the study of adsorption in BEEF-vdW (on RPBE's structures) predicts that a (100)-oriented Ge2Pt5 surface (C2/c, monoclinic) has a BEEF-vdW ensemble uncertainty in the O adsorption energy of 0.41 eV, a BEEF-vdW uncertainty in the adsorption energy of CO of 0.15 eV and a standard deviation of E_ads(O) − E_ads(CO) over the BEEF-vdW ensemble of 0.49 eV.